B4 Cr1 [Immm, No. 71], ε_[100] = +1.6%, uniaxial by MACE-MPA-0 (machine-learned potential) => wavenumber of the lowest-lying optical phonon at the Brillouin zone centre (negative if imaginary) 364.2 cm⁻¹
Al2 B2 Ca1 O7 [R32, No. 155], under an applied pressure of 2 GPa by DFT-r2SCAN => wavenumber of the lowest-lying optical phonon at the Brillouin zone centre (negative if imaginary) -31.84 cm⁻¹, ε$_{∞}$ (isotropic average) 2.405, long-wavelength refractive index n$_{∞}$ averaged over polarisation directions 1.551, linear birefringence (e-ray index minus o-ray index) -0.069
Mo2 Ti3 [R-3m, No. 166], +2% biaxial strain parallel to (0001) by MACE-MPA-0 (machine-learned potential) => wavenumber of the lowest-lying optical phonon at the Brillouin zone centre (negative if imaginary) 163.7 cm⁻¹
Y3Fe2Cd [P4/mmm] by DFT-r2SCAN (remark: doubtful: it relaxed to a cell whose proportions differ from the given one's by over 8%) => wavenumber of the lowest-lying optical phonon at the Brillouin zone centre (negative if imaginary) 54.32 cm⁻¹
ordered NbAs$_{0.25}$P$_{0.75}$ [Pmm2, No. 25], -1.5% biaxial strain parallel to (001) by DFT-HSE06 => wavenumber of the lowest-lying optical phonon at the Brillouin zone centre (negative if imaginary) 87.35 cm⁻¹
Ti6CN5 [R32] by PET-OMat-S (machine-learned potential) => wavenumber of the lowest-lying optical phonon at the Brillouin zone centre (negative if imaginary) 213.0 cm⁻¹
ordered MgSe$_{0.75}$Te$_{0.25}$ [Cm, No. 8] by DFT-r2SCAN => wavenumber of the lowest-lying optical phonon at the Brillouin zone centre (negative if imaginary) 50.78 cm⁻¹
Cs1 S3 Si1 [P-1, No. 2], ε_[100] = -0.75%, uniaxial by DFT-r2SCAN => wavenumber of the lowest-lying optical phonon at the Brillouin zone centre (negative if imaginary) 52.57 cm⁻¹, ε$_{∞}$ (isotropic average) 4.240, long-wavelength refractive index n$_{∞}$ averaged over polarisation directions 2.059
Pb1 V1 Zr1 [I4/mmm, No. 139], lattice fixed to that of ZrVSb by DFT-r2SCAN => wavenumber of the lowest-lying optical phonon at the Brillouin zone centre (negative if imaginary) 67.95 cm⁻¹
Be1 Cd2 Se4 Zn1 [R3m, No. 160] by DFT-r2SCAN => wavenumber of the lowest-lying optical phonon at the Brillouin zone centre (negative if imaginary) 27.38 cm⁻¹, ε$_{∞}$ (isotropic average) 6.309, long-wavelength refractive index n$_{∞}$ averaged over polarisation directions 2.512
Co3 Rh1 Ru2 Ta2 [C2/m, No. 12] by PET-OMat-S (machine-learned potential) => wavenumber of the lowest-lying optical phonon at the Brillouin zone centre (negative if imaginary) 72.21 cm⁻¹
Ag4 Sb1 Sn1 [P4/mmm, No. 123] by PET-MAD-S 1.6 (machine-learned potential) => wavenumber of the lowest-lying optical phonon at the Brillouin zone centre (negative if imaginary) 44.09 cm⁻¹
Pb2CuAuO4 [P4/mmm] by DFT-r2SCAN => wavenumber of the lowest-lying optical phonon at the Brillouin zone centre (negative if imaginary) -73.42 cm⁻¹
LiAg3I4 [I-42m], +1% biaxial strain in the (001) plane by DFT-r2SCAN => wavenumber of the lowest-lying optical phonon at the Brillouin zone centre (negative if imaginary) 25.15 cm⁻¹, ε$_{∞}$ (isotropic average) 4.133, long-wavelength refractive index n$_{∞}$ averaged over polarisation directions 2.033, linear birefringence (e-ray index minus o-ray index) -0.016
Mn$_{2}$AlB$_{2}$ MAB phase [Cmmm, No. 65], ε_[100] = +1%, uniaxial by DFT-PBEsol => wavenumber of the lowest-lying optical phonon at the Brillouin zone centre (negative if imaginary) 224.2 cm⁻¹
C4 Hf1 Si1 Ta2 [P3m1, No. 156] by MACE-MPA-0 (machine-learned potential) => wavenumber of the lowest-lying optical phonon at the Brillouin zone centre (negative if imaginary) 36.14 cm⁻¹
Ni2 Si2 Sr1 [I4/mmm, No. 139] by HSE12s => wavenumber of the lowest-lying optical phonon at the Brillouin zone centre (negative if imaginary) 83.08 cm⁻¹
As1 Ga1 Ni1 [F-43m, No. 216] by DFT (LDA) => wavenumber of the lowest-lying optical phonon at the Brillouin zone centre (negative if imaginary) 184.0 cm⁻¹
Pt2 Sr1 Zn3 [P6/mmm, No. 191], +2.25% shear, axes [11-20] and [1-100] by DFT-PBEsol => wavenumber of the lowest-lying optical phonon at the Brillouin zone centre (negative if imaginary) 83.75 cm⁻¹
Pb4 S1 Sn1 Te4 [R-3m, No. 166], +2% biaxial strain in (10-10), no Poisson relaxation by DFT-r2SCAN => wavenumber of the lowest-lying optical phonon at the Brillouin zone centre (negative if imaginary) -51.36 cm⁻¹
La2 Zn1 [Cmcm, No. 63], lattice fixed to that of MgLa$_{2}$ by PET-MAD-S 1.6 (machine-learned potential) (remark: doubtful: it relaxed to a cell whose proportions differ from the given one's by over 8%) => wavenumber of the lowest-lying optical phonon at the Brillouin zone centre (negative if imaginary) -34.80 cm⁻¹
h-BN [P6$_{3}$/mmc, No. 194], +1.5% shear, axes [0001] and [1-100] by rVV10 => wavenumber of the lowest-lying optical phonon at the Brillouin zone centre (negative if imaginary) 46.48 cm⁻¹
P1 Sc1 Te1 [P4/nmm, No. 129] by PET-OMAD-S (machine-learned potential) => wavenumber of the lowest-lying optical phonon at the Brillouin zone centre (negative if imaginary) 37.59 cm⁻¹
In1 Sb1 [P4/nmm, No. 129], lattice fixed to that of InBi by r2SCAN+D3(BJ) => wavenumber of the lowest-lying optical phonon at the Brillouin zone centre (negative if imaginary) 43.48 cm⁻¹